Computed values

C10H8CuN2O6PV in P-1 / r2SCAN+rVV10 / Curie–Weiss θ: -11 K
K3Cr(O2)4 in I-42m, No. 121 / DFT (r2SCAN) / Curie–Weiss θ: -1.0 K
Na2Ni2B12O21 in C2/c, No. 15 / r2SCAN+U / Curie–Weiss θ: -4.9 K
Mg4MnN4 in P-1, No. 2 / DFT (r2SCAN) / Curie–Weiss θ: -25 K
Li2CoFeO4 in C2/c, No. 15 / r2SCAN+U / Curie–Weiss θ: 121 K
wurtzite MnO in P63mc / DFT (r2SCAN) / Curie–Weiss θ: -1150 K [expt.: MnO (fcc, Fm-3m): Curie-Weiss temperature = -610 K]
ZnMnCl4 in P2/m, No. 10 / r2SCAN+U+rVV10 / Curie–Weiss θ: -7.4 K
Zr5FeBi2 in Pbam / DFT (r2SCAN) / Curie–Weiss θ: 39 K
CaAgRuF6 in P4_2nm, No. 102 / DFT (r2SCAN) / Curie–Weiss θ: -0.14 K
Mg2FeSbO6 in R3 / r2SCAN+U / Curie–Weiss θ: -37 K
EuCu2Si2 in I4/mmm / r2SCAN+U / Curie–Weiss θ: -40 K